Computed values

## In3BiS4 in Cc, Sn_{In}, 4a site (0.03, 0.39, 0.78), most favorable growth conditions for the defect
r2SCAN+rVV10 with HSE06 band edges results
energy of defect formation with the Fermi level at the gap centre: -0.22 eV

## Bi2(SeO3)3 in P21/c, Mg on Bi's site, site 4e at 0.33 0.13 0.69, in the growth that favours it most
r2SCAN with HSE06 band edges results
energy of defect formation with the Fermi level at the gap centre: 0.62 eV

## zircon-type CrCaO4, Dy_{Ca}, defect formation energy minimized over growth conditions
r2SCAN with HSE06 band edges results
remark: further charges may be stable; Its formation energy is below zero at every Fermi level, so either the crystal takes up this defect in bulk, or a competing phase that would limit it isn't listed
energy of defect formation with the Fermi level at the gap centre: -0.87 eV

## Ga2Y4O9 in P21/c, V_{Y}, Wyckoff site 4e at 0.41, 0.63, 0.06, growth conditions giving the lowest defect formation energy
r2SCAN with HSE06 band edges results
remark: further charges may be stable
energy of defect formation with the Fermi level at the gap centre: 2.48 eV

## coesite (SiO2), As_{Si}, 8f site at (0.22, 0.41, 0.46), most favorable growth conditions for the defect
r2SCAN with HSE06 band edges results
energy of defect formation with the Fermi level at the gap centre: 1.75 eV

## ZnCd3Se4 in P-43m, Dy_{Cd}, defect formation energy minimized over growth conditions
r2SCAN+rVV10 with HSE06 band edges results
energy of defect formation with the Fermi level at the gap centre: 0.54 eV

## CdCu2GeTe2Se2 in Fmm2, N_{Se}, defect formation energy minimized over growth conditions
r2SCAN+rVV10 with HSE06 band edges results
energy of defect formation with the Fermi level at the gap centre: 2.63 eV

## Sn2Zn2As3N in C2, Li_{Zn}, atomic chemical potentials pinned by the products of host decomposition
r2SCAN with HSE06 band edges results
energy of defect formation with the Fermi level at the gap centre: 1.34 eV

## Zn3SeS2 in Cc, interstitial S, in the growth that favours it most
r2SCAN with HSE06 band edges results
energy of defect formation with the Fermi level at the gap centre: 2.70 eV

## In6PtGe2O9 in Fm-3m, Eu_{In}, defect formation energy minimized over growth conditions
r2SCAN with HSE06 band edges results
energy of defect formation with the Fermi level at the gap centre: 1.51 eV

## CoAsS in Pmn21, V_{As}, defect formation energy minimized over growth conditions
r2SCAN with HSE06 band edges results
remark: further charges may be stable
energy of defect formation with the Fermi level at the gap centre: 1.78 eV

## ZnP4 in P41212, O_{P}, Wyckoff position 8b at (0.01, 0.9, 0.13), most favourable chemical potential limit for the defect
r2SCAN with HSE06 band edges results
remark: further charges may be stable
energy of defect formation with the Fermi level at the gap centre: 1.45 eV

## beta-NaFeO2-type ZnGeN2, Sb_{Ge}, atomic chemical potentials pinned by the products of host decomposition
r2SCAN with HSE06 band edges results
remark: further charges may be stable
energy of defect formation with the Fermi level at the gap centre: 2.11 eV

## Ga2Si2O7 in P21/c, Ga_{i}, defect formation energy minimized over growth conditions
r2SCAN with HSE06 band edges results
remark: further charges may be stable
energy of defect formation with the Fermi level at the gap centre: 1.65 eV

## TiGa4O8 in C2/m, Ga_{i}, defect formation energy minimized over growth conditions
r2SCAN with HSE06 band edges results
remark: further charges may be stable
energy of defect formation with the Fermi level at the gap centre: -1.61 eV

## MoCu2S4 in P-42m, V_{Mo}, defect formation energy minimized over growth conditions
r2SCAN+rVV10 with HSE06 band edges results
energy of defect formation with the Fermi level at the gap centre: 1.95 eV